Computed values

formula; symmetry; theory; absorption cross section per unit volume of a small sphere in water from 400 to 700 nm [μm²/μm³]; absorption cross section per unit volume of a small sphere in water from 700 to 1350 nm [μm²/μm³]
Y2RuZn2; C2/m; r2SCAN meta-GGA; 18; 5.3
tetragonal LaSn2Ge; #123; r2SCAN meta-GGA; 13; 3.0
tetragonal Pd6Zn2As; #136; r2SCAN meta-GGA; 19; 5.6
SrTaRuAs2; I-4m2; r2SCAN meta-GGA; 13; 6.8